Calculated properties

ZrScInC (P-6m2)
functional: PET-OMat-S (machine-learned potential)
unit-cell volume (Z = 2): 148.9 Å³

PbZn4S5 (I-4m2)
functional: PBE
unit-cell volume: 455.0 Å³
number of atoms in the cell: 20

RnF3 (P21/c)
functional: r2SCAN+D3(BJ)
unit-cell volume (Z = 4): 303.5 Å³

AuPt2CoGe2 (P-6m2)
functional: r2SCAN
unit-cell volume: 89.44 Å³
number of formula units Z: 1

Zn3Sb4O6F6 (I-43m)
functional: HSE06
unit-cell volume (38 atoms): 553.7 Å³

bcc elemental sodium
functional: PET-OMAD-S (machine-learned potential)
unit-cell volume (2 atoms): 72.48 Å³

Ba2Zn (C2/m)
functional: PBEsol
unit-cell volume (Z = 2): 240.3 Å³

Al2AsP (P-4m2)
functional: PET-MAD-S 1.6+D3(BJ) (machine-learned potential)
unit-cell volume: 85.54 Å³
number of atoms in the cell: 4

CsNdMnS3 (Cmcm)
functional: r2SCAN+rVV10
unit-cell volume: 690.7 Å³
number of atoms in the cell: 24

IrCo2GeSi2 (P4mm)
functional: MS-PBEl
unit-cell volume: 71.01 Å³
number of atoms in the cell: 6

VRuIr2O8 (Immm)
functional: PBEsol
remark: doubtful
unit-cell volume (24 atoms): 246.3 Å³

Cd3Se2S (Imm2)
functional: PET-MAD-S 1.6 (machine-learned potential)
unit-cell volume (Z = 2): 331.3 Å³

Ca5LaCo6N6 (C222)
functional: r2SCAN
unit-cell volume (36 atoms): 547.9 Å³

InAl3O6 (Cm)
functional: r2SCAN+rVV10
unit-cell volume: 209.4 Å³
number of atoms in the cell: 20
volume per atom: 10.47 Å³

In3SbS4 (I-42m)
functional: PBEsol
unit-cell volume (16 atoms): 467.5 Å³
volume per atom: 29.22 Å³

ZnAuGaO4 (R3m)
functional: MACE-MPA-0 (machine-learned potential)
unit-cell volume (hexagonal axes, Z = 3): 258.2 Å³

LiIn2AsS2 (I-4m2)
functional: HSE06
unit-cell volume (12 atoms): 295.3 Å³

C14 ScMn2 (P63/mmc)
functional: PBE+D3
unit-cell volume (12 atoms): 162.8 Å³
volume per atom: 13.57 Å³

LaAgO2 (P21/c)
functional: r2SCAN
unit-cell volume (Z = 4): 274.7 Å³

Ba3Hf3AsP5 (Cm)
functional: r2SCAN+rVV10
unit-cell volume (Z = 2): 590.4 Å³

ScBiSb2Se2Te4 (Pm)
functional: r2SCAN+D3(BJ)
unit-cell volume: 308.9 Å³
number of formula units Z: 1

MgHgZn2Se4 (I-42m)
functional: r2SCAN
unit-cell volume (16 atoms): 401.9 Å³

Mo2IrNi (P4/mmm)
functional: rMS-RPBEl
unit-cell volume: 55.23 Å³
number of formula units Z: 1
volume per atom: 13.81 Å³

SrMn3(P2O7)2 (P21/c)
functional: r2SCAN+U
unit-cell volume: 539.9 Å³
number of formula units Z: 2
volume per atom: 12.27 Å³